First-principles data

Formula	Space group	Method	Reflectivity for light of wavelength 450 nm [%]	Reflectivity for light of wavelength 550 nm [%]	Reflectivity for light of wavelength 633 nm [%]	Reflectivity for light of wavelength 650 nm [%]
Sc6ZrS8	Fm-3m	DFT-r2SCAN	6	35	61	63
ZrSbSe	Immm	DFT-r2SCAN	44	45	47	48
HfPS	Immm	DFT-r2SCAN	41	35	31	31
Sc3NiPt2	P-3m1	DFT-r2SCAN	26	41	54	56
Y3MgZn4	R-3m	DFT-r2SCAN	53	52	54	53
CaNi2Ge	P63/mmc	DFT-r2SCAN	50	42	51	52
Sc2Zn3Ga2	C2/m	DFT-r2SCAN	48	52	52	51
SrScCu2	P4/mmm	DFT-r2SCAN	38	46	44	44
Hf5Ge4	P6_3/mcm	DFT-r2SCAN	46	51	52	51
Ag2SbSe2S	Cmc2_1	r2SCAN+rVV10	33	28	20	19
Sc3Ag2Al7	R-3m	DFT-r2SCAN	58	58	58	58
La2RhSi3	P6/mmm	DFT-r2SCAN	44	48	48	49
Hf2FeAg	P4/mmm	DFT-r2SCAN	48	46	48	48
Mo2Zn9Al3	P-3m1	DFT-r2SCAN	50	42	40	40
VAs	I41md	DFT-r2SCAN	43	47	50	50
BaAu3Ge	P4/nmm	DFT-r2SCAN	49	51	53	54